- AuAsO4 (C2/c, no. 15): AFQMC on cohesion (with the RPA's size correction) auxiliary-field QMC cohesive energy E_coh 3.70 eV per atom, correlation share of E_coh 63.8 %
- AlMg2CuTe4 (I-42m, no. 121): AFQMC on cohesion (with the RPA's size correction) auxiliary-field QMC cohesive energy E_coh 3.23 eV per atom, correlation share of E_coh 39 %
- MgCaTe2 (R-3m, no. 166): AFQMC on cohesion (with the RPA's size correction) auxiliary-field QMC cohesive energy E_coh 3.49 eV per atom, correlation share of E_coh 35 %